First-principles data

| formula | symmetry | system | method | result |
|---|---|---|---|---|
| AgAsSeO6 | P312 | - | r2SCAN | valence-band separation Ev1 − Ev2 0.00 eV |
| Sr3GeO | Pnma | (100) surface, ending in 2 Sr over Ge | r²SCAN+rVV10 | depth of empty surface states below the conduction band minimum 0.47 eV; mean tensile surface stress (τ11 + τ22)/2 0.8 N/m |
| ZrCoP | P21/m | - | r2SCAN | heat of formation -1.1 eV atom⁻¹ |
| YbClF | P4/nmm | at 600 kelvin | r2SCAN | phonon thermal conductivity in the a direction inside one 100 nm grain 1.4 W/m·K; κL along b in a single 100 nm grain 1.4 W/m·K; intragranular κ_lat along the c axis (grain size 100 nm) 0.67 W/m·K |
| MgCd2Hg4Te7 | P1 | point defect Ag_Hg (site 2 of 4), 1 out of 8 | MACE-MPA-0 (machine-learned potential) | substitutional energy 0.1 eV |
| TlBi3Te2I6 | R-3m | - | r²SCAN+rVV10 | incompressibility 11 GPa |
| Mn2I5Br | Pm | - | r²SCAN+U+rVV10 | calculated band gap with SOC 0.00 eV |
| C12H8Br2N2O2Os | Pc | 189Os Mössbauer spectrum | r²SCAN+rVV10 | Os Mössbauer isomer shift with respect to the ¹⁸⁹Ir source 0.24 mm/s |